Calculated properties

crystal, symmetry, system, functional, remark, result
BaMgSi, "P4/nmm, tetragonal", -, r2SCAN meta-GGA, -, incompressibility 36 GPa
Au3ScO6, "P-1, triclinic", -, r2SCAN meta-GGA, -, elastic constant C45 -28.9 GPa; elastic constant C46 -14.7 GPa; elastic constant C56 39.1 GPa
Pr2GaSe, "Cmcm, orthorhombic", -, r2SCAN meta-GGA, 4f moments left out, magnetization M 0.00 Bohr magnetons per atom
BaAg2NiF6, "P2_1/c, monoclinic", -, r2SCAN+U, -, local magnetic moment on Ni 1.74 Bohr magnetons
Mg2Sc2MoWO8, "C2/m, monoclinic", at 15 gigapascals, r2SCAN meta-GGA, not the ground state; without LO-TO splitting, ω_max(Γ) 732 cm⁻¹
InGa7N8, "Cm, monoclinic", -, r2SCAN meta-GGA, -, G 102 GPa; Young's modulus 260 GPa
GdNi2B2C, "I4/mmm, tetragonal", -, r2SCAN meta-GGA, -, EFG tensor eigenvalue Vzz for Gd 14.3 ×10²¹ V/m²; gadolinium electric field gradient (EFG) asymmetry parameter 0.00; unsigned quadrupole coupling constant (QCC) of Gd 440 MHz; Gd NQR frequency ν_NQR (highest line) 220 MHz; EFG tensor eigenvalue Vzz for Ni 2.71 ×10²¹ V/m²; nickel electric field gradient (EFG) asymmetry parameter 0.00
GaAl2As3, "P3m1, trigonal", -, r2SCAN meta-GGA, -, V/N 22.9 Å^3/atom